(VO)2P2O7 in Pbcn by Boltzmann equation in r²SCAN+U => relative contribution of phonon coherences to the lattice thermal conductivity at 300 K (BTE, r2SCAN+U) 8.34 %, r2SCAN+U average phonon linewidth-to-frequency ratio at 300 K 1.8 %
CaNi2(VO)2(PO4)4 in Pmc21, No. 26 by Boltzmann equation in r²SCAN+U => relative contribution of phonon coherences to the lattice thermal conductivity at 300 K (BTE, r2SCAN+U) 31.18 %, r2SCAN+U BTE mode-averaged phonon linewidth normalized by frequency at 300 K 2.96 %